DFT (r2SCAN) run on TbMnSi in P4/nmm, no. 129 finished: small-sphere absorption in water over the 400–700 nm range = 15 μm²/μm³, small-sphere absorption in water over the 700–1350 nm range = 4.4 μm²/μm³
DFT (r2SCAN) run on Mg2Pd5Te in Pbam, no. 55 finished: small-sphere absorption in water over the 400–700 nm range = 20 μm²/μm³, small-sphere absorption in water over the 700–1350 nm range = 5.8 μm²/μm³
DFT (r2SCAN) run on ScRhIn in Cmcm, no. 63 finished: small-sphere absorption in water over the 400–700 nm range = 16 μm²/μm³, small-sphere absorption in water over the 700–1350 nm range = 5.5 μm²/μm³
DFT (r2SCAN) run on Ni2Ge in P63/mmc finished: small-sphere absorption in water over the 400–700 nm range = 20 μm²/μm³, small-sphere absorption in water over the 700–1350 nm range = 6.6 μm²/μm³
DFT (r2SCAN) run on V12WSi3 in Pmmm, no. 47 finished: small-sphere absorption in water over the 400–700 nm range = 11 μm²/μm³, small-sphere absorption in water over the 700–1350 nm range = 3.3 μm²/μm³
DFT (r2SCAN) run on Pd8Pt2Sb in C2/m finished: small-sphere absorption in water over the 400–700 nm range = 16 μm²/μm³, small-sphere absorption in water over the 700–1350 nm range = 3.2 μm²/μm³
DFT (r2SCAN) run on ScZn11Ga in C2/m, no. 12 finished: small-sphere absorption in water over the 400–700 nm range = 7.1 μm²/μm³, small-sphere absorption in water over the 700–1350 nm range = 3.3 μm²/μm³
DFT (r2SCAN) run on Li4AgGe in Cmcm finished: small-sphere absorption in water over the 400–700 nm range = 23 μm²/μm³, small-sphere absorption in water over the 700–1350 nm range = 6.9 μm²/μm³
DFT (r2SCAN) run on La2TaIr3Si4 in P-4m2, no. 115 finished: small-sphere absorption in water over the 400–700 nm range = 16 μm²/μm³, small-sphere absorption in water over the 700–1350 nm range = 6.2 μm²/μm³
DFT (r2SCAN) run on Ti5WRh4 in P4/mmm, no. 123 finished: small-sphere absorption in water over the 400–700 nm range = 12 μm²/μm³, small-sphere absorption in water over the 700–1350 nm range = 4.8 μm²/μm³
DFT (r2SCAN) run on LaFe2B2 in I4/mmm, no. 139 finished: small-sphere absorption in water over the 400–700 nm range = 14 μm²/μm³, small-sphere absorption in water over the 700–1350 nm range = 7.0 μm²/μm³
DFT (r2SCAN) run on BiPtAlO6 in P-31c, no. 163 finished: small-sphere absorption in water over the 400–700 nm range = 10 μm²/μm³, small-sphere absorption in water over the 700–1350 nm range = 8.3 μm²/μm³